Computed values

- Bi3Te2S2 (space group C2/m): DFT (PBEsol) formation enthalpy -0.19 eV per atom
- AgCuRhO4 (space group Imma): r2SCAN+U formation enthalpy -0.68 eV per atom
- ordered Hf0.5Ti0.5Rh3 (space group P4/mmm): rev-vdW-DF2 (remark: doubtful: it includes the strain energy of another functional's geometry) formation enthalpy -0.67 eV per atom
- Ga5Yb (space group I4/mmm): DFT (r2SCAN) formation enthalpy -0.35 eV per atom
- ordered Hg0.4Mg0.6Se0.8Te0.2 (space group Imm2): MACE-MPA-0 (machine-learned potential) formation enthalpy -0.78 eV per atom
- Co3Cu3Bi2 (space group Amm2): PET-OMat-S (machine-learned potential) formation enthalpy 0.33 eV per atom
- SbS2H (space group R3m): DFT (LDA) formation enthalpy 0.23 eV per atom
- V6O13 (space group C2/m): LAK formation enthalpy -2.64 eV per atom; vs measured: formation enthalpy = -1062 kcal/mol (298 K)